C₉H₁₀BrNO₄S (space group P1̄, triclinic) | r2SCAN+rVV10 | stiffness matrix element C11: 23.9 GPa | stiffness matrix element C12: 10.2 GPa | stiffness matrix element C13: 9.8 GPa | stiffness matrix element C22: 18.9 GPa | stiffness matrix element C23: 10.0 GPa | stiffness matrix element C33: 15.9 GPa
Ag₂Rh₂Ba₇ (space group P1̄, triclinic) | r2SCAN | stiffness matrix element C24: 1.8 GPa | stiffness matrix element C25: -1.6 GPa | stiffness matrix element C26: 0.1 GPa | stiffness matrix element C34: -0.8 GPa | stiffness matrix element C35: 1.3 GPa | stiffness matrix element C36: 1.4 GPa
Ca2Pd4AuSn3 (space group P-4m2) | r2SCAN | stiffness matrix element C11: 82.3 GPa | stiffness matrix element C12: 78.5 GPa | stiffness matrix element C13: 94.6 GPa | stiffness matrix element C33: 129 GPa | stiffness matrix element C44: 22.3 GPa | stiffness matrix element C66: 19.3 GPa
C₁₃H₁₄FIN₂ (space group P1̄, triclinic) | r2SCAN+rVV10 | stiffness matrix element C45: -1.4 GPa | stiffness matrix element C46: -0.5 GPa | stiffness matrix element C56: 1.4 GPa